DFT results

With r2SCAN+rVV10 with HSE06 band edges, we obtain for Pb vacancy in PbS (Cmcm) (in the growth that favours it most) (remark: further charges may be stable) a ΔEf(q = +2) with the Fermi energy at the VBM of 0.15 eV, a ΔEf(q = +1) with the Fermi energy at the VBM of 1.16 eV, a ΔEf(q = 0) with the Fermi energy at the VBM of 1.15 eV and a ΔEf(q = -2) with the Fermi energy at the VBM of 2.02 eV. With DFT (r2SCAN), we obtain for LiNbO3-type ZnTiO₃ (R3c) (uniaxially strained by -4.5% along [0001]) a mean atomic volume of 10.0 Å³ per atom.